* Zr$_{4}$GaSi (I422): MACE-MPA-0 (machine-learned potential) C44 76.71 GPa, Poisson's ratio (Voigt–Reuss–Hill average) 0.268, speed of sound (longitudinal, polycrystalline) 5.365 km/s, transverse elastic wave velocity in the polycrystal 3.020 km/s, Θ$_{D}$ (elastic) 369.8 K
* MnRuSi$_{4}$ (P4/mmm): MACE-MPA-0 (machine-learned potential) C44 102.0 GPa, Poisson's ratio (Voigt–Reuss–Hill average) 0.255, speed of sound (longitudinal, polycrystalline) 7.742 km/s, transverse elastic wave velocity in the polycrystal 4.442 km/s, Θ$_{D}$ (elastic) 614.1 K
* TiAuAl (P$\bar{6}$m2): EAM (force field) (remark: doubtful: it relaxed to a cell whose proportions differ from the given one's by over 8%) C44 11.27 GPa, Poisson's ratio (Voigt–Reuss–Hill average) 0.394, speed of sound (longitudinal, polycrystalline) 3.962 km/s, transverse elastic wave velocity in the polycrystal 1.656 km/s, Θ$_{D}$ (elastic) 212.9 K
* MnSn$_{4}$Te$_{5}$ (I4): MACE-MPA-0 (machine-learned potential) C44 10.74 GPa, Poisson's ratio (Voigt–Reuss–Hill average) 0.273, speed of sound (longitudinal, polycrystalline) 3.085 km/s, transverse elastic wave velocity in the polycrystal 1.725 km/s, Θ$_{D}$ (elastic) 181.7 K
* CsIn$_{4}$I$_{5}$ (I4/m): GGA-PBEsol C44 0.03 GPa
* FeMoAl (P$\bar{3}$m1): MACE-MPA-0 (machine-learned potential) (remark: not the ground state) C44 48.63 GPa, maximum zone-centre vibrational frequency of the computational cell 336.4 cm^-1, mixing energy relative to Fe$_{2}$Al and Mo$_{2}$Al in the P$\bar{3}$m1 structure 103.4 meV/atom, Poisson's ratio (Voigt–Reuss–Hill average) 0.364, speed of sound (longitudinal, polycrystalline) 5.931 km/s, transverse elastic wave velocity in the polycrystal 2.741 km/s
* LiSbAs2 (I-42d): MACE-MPA-0 (machine-learned potential) C44 6.34 GPa, Poisson's ratio (Voigt–Reuss–Hill average) 0.422, speed of sound (longitudinal, polycrystalline) 3.218 km/s, transverse elastic wave velocity in the polycrystal 1.179 km/s, Θ$_{D}$ (elastic) 133.3 K
* CaAl$_{2}$Ge$_{2}$O$_{8}$ (P$\bar{3}$): SevenNet-l3i5 (machine-learned potential) C44 28.58 GPa, maximum zone-centre vibrational frequency of the computational cell 1029 cm^-1, Poisson's ratio (Voigt–Reuss–Hill average) 0.309, speed of sound (longitudinal, polycrystalline) 6.439 km/s, transverse elastic wave velocity in the polycrystal 3.382 km/s, Θ$_{D}$ (elastic) 465.5 K
* Sc$_{2}$Rh$_{4}$ZnAl (R$\bar{3}$m): PET-OMat-S (machine-learned potential) C44 68.46 GPa, Poisson's ratio (Voigt–Reuss–Hill average) 0.302, speed of sound (longitudinal, polycrystalline) 5.495 km/s, transverse elastic wave velocity in the polycrystal 2.925 km/s, Θ$_{D}$ (elastic) 393.1 K
* Pt2ZnSn4 (R-3m): PET-OMAD-S (machine-learned potential) C44 27.68 GPa, Poisson's ratio (Voigt–Reuss–Hill average) 0.368, speed of sound (longitudinal, polycrystalline) 3.495 km/s, transverse elastic wave velocity in the polycrystal 1.598 km/s, Θ$_{D}$ (elastic) 193.1 K
* La$_{2}$CrAlO$_{6}$ (P4/mmm), cell parameters taken from Ac$_{2}$CrAlO$_{6}$: HSE C44 116.9 GPa, maximum local spin moment 2.531 μ_B, Poisson's ratio (Voigt–Reuss–Hill average) 0.219, speed of sound (longitudinal, polycrystalline) 7.075 km/s, transverse elastic wave velocity in the polycrystal 4.245 km/s, Θ$_{D}$ (elastic) 614.9 K
* MnNi2Zn (I4/mmm): PET-OMat-S (machine-learned potential) C44 114.5 GPa, Poisson's ratio (Voigt–Reuss–Hill average) 0.315, speed of sound (longitudinal, polycrystalline) 5.218 km/s, transverse elastic wave velocity in the polycrystal 2.712 km/s, Θ$_{D}$ (elastic) 395.2 K
* Hf3S3Se2Te (R3): PET-OMAD-S+D3(BJ) (machine-learned potential) C44 20.99 GPa, Poisson's ratio (Voigt–Reuss–Hill average) 0.207
* In2Al5P3Sb4 (R3m): PET-OMat-S (machine-learned potential) C44 24.89 GPa, Poisson's ratio (Voigt–Reuss–Hill average) 0.277, empirically predicted hardness H$_{V}$ 4.155 GPa, speed of sound (longitudinal, polycrystalline) 4.685 km/s, transverse elastic wave velocity in the polycrystal 2.603 km/s, Θ$_{D}$ (elastic) 285.7 K
* CoAl$_{2}$ (Fm$\bar{3}$m): vdW-DF3-opt1 C44 49.10 GPa, Poisson's ratio (Voigt–Reuss–Hill average) 0.314, speed of sound (longitudinal, polycrystalline) 6.745 km/s, transverse elastic wave velocity in the polycrystal 3.511 km/s, Θ$_{D}$ (elastic) 477.6 K
* SrCa$_{2}$S$_{3}$ (P$\bar{3}$m1): PET-OMat-S+D3(BJ) (machine-learned potential) C44 48.41 GPa, Poisson's ratio (Voigt–Reuss–Hill average) 0.227, speed of sound (longitudinal, polycrystalline) 5.983 km/s, transverse elastic wave velocity in the polycrystal 3.557 km/s, Θ$_{D}$ (elastic) 407.4 K